When SrCrCoP2 (I-4m2, #119) is calculated with r²SCAN, the unit cell volume is 176.4 Å³ and the number of formula units Z is 2.

We ran GGA-PBE on Cu6SbAsS8 (Pm, #6) and found that its unit cell volume is 309.5 Å³, its number of formula units Z is 1 and its volume per atom is 19.34 Å³.